DFT results

* Sn(100) on N-ended Ti3AlN(001) (antiperovskite structure): r²SCAN+rVV10 interface spacing 2.12 Å
* Pd(111) bonded to ReO₃(110) (rhenium trioxide structure): r²SCAN+rVV10 interface spacing 1.68 Å
* Au(001) bonded to YF₃(010) (β-YF3 structure): r²SCAN+rVV10 interface spacing 2.70 Å
* Ag(111) bonded to LiNbO₃(112̄0) (lithium niobate structure): r²SCAN+rVV10 interface spacing 2.25 Å
* Cd(0001) bonded to Sr-terminated SrZrO₃(101) (orthorhombic perovskite structure): r²SCAN+rVV10 interface spacing 2.83 Å
* Bi(0001) bonded to HfC(110) (rock salt structure): r²SCAN+rVV10 interface spacing 1.89 Å
* Co(0001) bonded to HfO₂(210) (polar orthorhombic hafnia structure): r²SCAN+rVV10 interface spacing 1.70 Å
* Ir(001) bonded to MgAl₂O₄(001) (spinel structure): r²SCAN+rVV10 interface spacing 2.33 Å
* Ru(0001) bonded to YAlO₃(010) (orthorhombic perovskite structure): r²SCAN+rVV10 interface spacing 2.02 Å
* Sr(111) bonded to ZrO₂(101) (tetragonal zirconia structure): r²SCAN+rVV10 interface spacing 1.84 Å
* Pd(111) on ZrO2(−111) (baddeleyite structure): r²SCAN+rVV10 interface spacing 1.61 Å
* Mo(110) on VC(110) (rock salt structure): r²SCAN+rVV10 interface spacing 1.59 Å
* Mo(110) bonded to NaF(001) (rock salt structure): r²SCAN+rVV10 interface spacing 2.47 Å
* Ir(001) on CaZrO3(001) (orthorhombic perovskite structure): r²SCAN+rVV10 interface spacing 2.02 Å
* Pt₃Sn(111) bonded to Al₂O₃(0001) (corundum structure): r²SCAN+rVV10 interface spacing 2.29 Å
* Zn(0001) bonded to Pt₂Si(101) (ThH2 structure): r²SCAN+rVV10 interface spacing 2.04 Å